Simulation summary

Formula, Space group, Theory, Result
Im-3m Cr(100) on a P63mc MoN(10-10) substrate, -, r2SCAN+rVV10, work of interfacial separation 4.20 J/m²; shortest interatomic distance across the interface 1.84 Å
ordered Ta0.625Nb0.375, Im-3m, DFT-PBEsol, G_VRH 57.59 GPa; Hill-averaged Young's modulus 157.5 GPa; C11 278.1 GPa; C12 159.0 GPa; C44 56.31 GPa; VRH Poisson's ratio 0.368